DFT results

LuBiTe3 (R3m) was studied in r²SCAN+rVV10, where its formation energy equals -0.89 eV atom⁻¹.
monoclinic Y2MgO4 (C2/m) was studied in DFT (r2SCAN), where its formation energy equals -3.53 eV atom⁻¹.
Within DFT (r2SCAN), triclinic HfTiFe3Sb2 (P1) is found to have a formation energy of -0.21 eV atom⁻¹.
Nb3Mn8Zn (Cm) was studied in DFT (r2SCAN), where its formation energy equals 0.04 eV atom⁻¹.
Lu2Sc3O7 (C2/m) was studied in DFT (r2SCAN), where its formation energy equals -3.72 eV atom⁻¹.
Within hybrid DFT (HSE06), rhombohedral Ba2AsBr (R-3m) is found to have a formation energy of -1.84 eV atom⁻¹.
LuPu2O6 (Immm) was studied in r²SCAN+U, where its formation energy equals -3.51 eV atom⁻¹.
Within RPA@r²SCAN, trigonal SrNiTeO6 (P312) is found to have a formation energy of -1.62 eV atom⁻¹.
Within DFT (r2SCAN), monoclinic La2O2(SO4) (C2/c) is found to have a formation energy of -2.96 eV atom⁻¹.
tetragonal ScTi2Ni9 (P4/mmm) was studied in DFT (r2SCAN), where its formation energy equals -0.43 eV atom⁻¹.
monoclinic ordered Ga0.6Al1.4Se3 (Cc) was studied in DFT (r2SCAN), where its formation energy equals -0.91 eV atom⁻¹.
Within DFT (r2SCAN), LiHSe (R3m) (remark: doubtful: it relaxed to a cell whose proportions differ from the given one's by over 8%) is found to have a formation energy of -0.67 eV atom⁻¹.
Within r²SCAN+U, Ra6NpO8 (Fm-3m) is found to have a formation energy of -2.83 eV atom⁻¹.
Cs2YNpSe4 (P2/m) was studied in r²SCAN+rVV10, where its formation energy equals -1.92 eV atom⁻¹.
monoclinic In3Sn (C2/m) was studied in DFT (r2SCAN), where its formation energy equals 0.06 eV atom⁻¹.
SiBi4Te7 (P-3m1) was studied in DFT (LDA) (remark: doubtful: it includes the strain energy of another functional's geometry), where its formation energy equals -0.12 eV atom⁻¹.